DFT results

We ran MACE-MPA-0 (machine-learned potential) on WNi4 in I4/m, tetragonal and found that its volume of the conventional unit cell is 117.7 Å³, its number of formula units Z is 2 and its volume per atom is 11.77 Å³.
When GdNi3B in Pm-3m, cubic is calculated with DFT-PBEsol, the cell volume (Z = 1) is 63.41 Å³.
We ran DFT (r2SCAN) on Mn2NiPt9 in P-3m1 and found that its volume of the conventional unit cell is 177.1 Å³, its number of atoms in the cell is 12 and its volume per atom is 14.76 Å³.
We ran DFT (r2SCAN) on Hf2Co2Ga in P4/mbm and found that its unit cell volume (10 atoms) is 158.3 Å³ and its volume per atom is 15.83 Å³.
When MgO2 (magnesium peroxide) in Pnnm, orthorhombic is calculated with r2SCAN+rVV10, the unit cell volume (6 atoms) is 57.00 Å³.
We ran vdW-DF2 on Ni6CuAgAl4 in I4/mmm and found that its unit cell volume is 320.6 Å³ and its number of atoms in the cell is 24.
When K2CuNbS4 in Fddd is calculated with r2SCAN+rVV10, the unit cell volume (64 atoms) is 1638 Å³ and the volume per atom is 25.60 Å³.
We ran DFT (r2SCAN) on ordered Ba0.25Sr0.75Se0.75Te0.25 in Pmmm, orthorhombic and found that its volume of the conventional unit cell (8 atoms) is 272.8 Å³ and its volume per atom is 34.10 Å³.